Calculated properties

When ordered Mg$_{0.25}$Zn$_{0.75}$S (P-43m) is calculated with optB88-vdW, the energy relative to the composition-weighted average of ZnS and MgS in their F-43m forms is 7.829 meV atom⁻¹.